Calculated properties

compound; space group; system; method; remark; formation enthalpy [eV per atom]; observed
MoCrNi2; I4/mmm, tetragonal; -; r2SCAN; -; 0.08; -
LaMgPd2Al; I-4m2, tetragonal; -; r2SCAN; -; -0.76; -
PuHI; P4/nmm; -; r²SCAN+rVV10; -; -1.01; -
In2Ga6As2Bi5Sb; Fmm2, orthorhombic; -; PET-OMAD-S (machine-learned potential); -; -0.01; -
CaGdCuS3; Cmcm; -; r2SCAN; -; -1.87; -
SrCu2SiTe4; I222, orthorhombic; -; HSE06; -; -0.57; -
InPbSb; Cm, monoclinic; -; HSE06; doubtful: it includes the strain energy of another functional's geometry; 0.03; -
ScTi2Co9; R-3m, rhombohedral; -; r2SCAN; -; -0.17; -
BaAg2SiSe2Te2; C2, monoclinic; -; HSE06; -; -0.79; -
Sr4Cd3Ga; Pmm2, orthorhombic; -; r²SCAN+SOC; -; -0.35; -
MnAu2Sn; Fm-3m; -; MS2; doubtful: it includes the strain energy of another functional's geometry; -0.12; -
Mg2PtIn8; P4/mmm, tetragonal; -; r2SCAN; -; -0.18; -
Ag4SnSb; P4mm; -; SevenNet-l3i5 (machine-learned potential); -; 0.03; -
orthorhombic perovskite NaSbO3; -; -; r2SCAN; -; -1.74; -
Zn3GaO4; I-42m, tetragonal; -; r2SCAN; -; -1.57; -
GaAl3N3Sb; Cm, monoclinic; -; r2SCAN; -; -0.68; -
Sr2CuZrSe5; Cmc2_1, orthorhombic; -; r²SCAN+rVV10; -; -1.60; -
Cs2SrPb2Se4; C2/m, monoclinic; -; r²SCAN+rVV10; -; -1.29; -
Ta3NbAsSb3; Cm, monoclinic; -; r2SCAN; -; -0.19; -
PbCdUO6; Cmmm; -; HSEsol; -; -1.99; -
LaAg7Al5; Imm2, orthorhombic; -; r2SCAN; -; -0.22; -
Sn2Ge3Se3Te2; R-3m, rhombohedral; -; mBEEF; doubtful: it includes the strain energy of another functional's geometry; -0.13; -
Y5Ni2; C2/c, monoclinic; -; r2SCAN; -; -0.22; -
UO3; P2_12_12_1, orthorhombic; -; r2SCAN; -; -3.22; UO3 (orthorhombic): formation enthalpy -1223.8 kJ/mol, or -3.171 eV/atom (298 K)
K3Li3As2; R-3m, rhombohedral; -; r²SCAN+rVV10; -; -0.61; -
B1 NbC; -; -; revTPSS; -; -0.66; formation enthalpy -33.6 kcal/mol, or -0.729 eV/atom (NaCl type, 298 K)
Cr3MoSe8; Pm, monoclinic; -; r²SCAN+rVV10; -; -0.58; -
InAlN (In fraction 0.75); P6_3mc, hexagonal; chemically disordered alloy; r2SCAN; -; -0.44; -
PbIrF6; R-3, rhombohedral; -; LDA; doubtful: it includes the strain energy of another functional's geometry; -1.96; -
Ag2NiSnS4; I-4; -; PBEsol; -; -0.24; -
L12 HoGa3; -; -; r2SCAN; -; -0.55; -
Zr2ZnSi; P2_1/m, monoclinic; -; r2SCAN; -; -0.68; -